Compound & Space group & Method & Electron Frohlich coupling & Electron polaron binding [meV] & Electron polaron mass [m_e] & Mean longitudinal polar phonon [meV] \\
\hline
tetragonal LuAsO$_{4}$ (lutetium orthoarsenate) & I4$_{1}$/amd & r2SCAN & 1.90 & 118 & 0.62 & 60 \\